First-principles data

r2SCAN predicts that VRuP (P21/m) has an E above hull of 40 meV/atom, an E_coh per atom of 5.54 eV atom⁻¹, a N(EF) of 0.43 per eV per atom, a band value of the electronic specific heat coefficient of 3.06 mJ/(mol K²) and a D_calc of 7.64 g cm⁻³.

PBEsol+DMFT gives Al₅Cu₃Ru (I4̄m2, tetragonal) (-2.4% [100] uniaxial strain) a Sommerfeld parameter γ of 11.808 mJ/(mol K²).

r2SCAN predicts that AsNi₄Sb₃Sr₂ (P4̄m2, tetragonal) has an E above hull of 32 meV/atom, an E_coh per atom of 3.86 eV atom⁻¹, a N(EF) of 0.58 per eV per atom, a band value of the electronic specific heat coefficient of 13.6 mJ/(mol K²), a D_calc of 7.11 g cm⁻³ and an E_form (SOC) of -0.592 eV atom⁻¹.

r2SCAN gives Cu₃Ga₈V₂ (I4̄3d, cubic) an E above hull of 0.0 meV/atom, an E_coh per atom of 3.59 eV atom⁻¹, a N(EF) of 0.22 per eV per atom, a band value of the electronic specific heat coefficient of 6.9 mJ/(mol K²) and a D_calc of 7.06 g cm⁻³.